First-principles data

formula	space group	system	method	remark	result
CuIrMgNb	F-43m, No. 216	-	DFT-r2SCAN	-	position of the reflectivity dip 500 nm; reflectance at the dip minimum 49 %
CeThO4	P4/mmm	-	DFT-r2SCAN	-	electron DOS mass m_de 6.0 m0; effective density of states in the conduction band at 300 K 3.6e+20 cm^-3; energy offset of the second conduction band from the first 0.03 eV; effective mass of holes 1.2 m0; hole density-of-states effective mass 3.2 m0; 300 K effective density of valence-band states N_V 1.4e+20 cm^-3
Sc3Pd2Ga4	P-6	-	DFT-HSE06	-	near-Fermi-level density of states (DOS, window half-width ≈ 0.2 eV) 0.240 states/eV per atom
ordered YSc0.5In0.5N2	P4/mmm, No. 123	-1.5% biaxial strain in the (001) plane	DFT-PBEsol	without LO-TO splitting	highest Γ-point phonon frequency 485 1/cm
GaSbTe	Pnma, No. 62	-	rev-vdW-DF2	-	formation energy -0.20 eV per atom
SnPbAuI7	P1	-	DFT-r2SCAN	-	lowest zone-center optical phonon frequency (negative if imaginary) 18.83 1/cm
HfSe2 (hafnium diselenide)	P-3m1, No. 164	-	perturbation theory (r²SCAN)	-	AMSET input high-frequency relative permittivity 9.5
AgC2O6Y	C2/c, No. 15	mobile electrons	HSE06 with spin–orbit coupling	-	300 K Seebeck coefficient when doped to 1e+18 carriers per cubic centimeter -468 μV K⁻¹; 300 K Seebeck coefficient when doped to 1e+19 carriers per cubic centimeter -273 μV K⁻¹; 300 K Seebeck coefficient when doped to 1e+20 carriers per cubic centimeter -106 μV K⁻¹; 300 K Seebeck coefficient when doped to 1e+21 carriers per cubic centimeter -27 μV K⁻¹
GaNOZn	Pca21, No. 29	lithium atom occupying a zinc lattice site (LiZn)	r²SCAN with HSE06 band edges	further charges may be stable	300 K emission peak width (FWHM) for capture of a CBM electron by the 0 charge state 0.53 eV
Cs2GeSe3	C2/m	-	phonons at Γ and the response to a field (r²SCAN+rVV10)	-	low-frequency dielectric constant used as input to AMSET 7.4; effective PO phonon energy ħω_PO 12 meV
NbO12Sc6 (0001)	R-3, No. 148	outermost layer 3 O, subsurface 3 O and 3 Sc	DFT-r2SCAN	-	surface energy σ 0.85 J/m2
Ca2Ge3Pd4Sb	P-4m2, No. 115	-	DFT-r2SCAN	-	interband ε_2 at 0.5 eV 54; interband ε_2 at 0.75 eV 45; interband ε_2 at 1 eV 43; interband ε_2 at 1.25 eV 28; interband ε_2 at 1.5 eV 18; interband ε_2 at 2 eV 11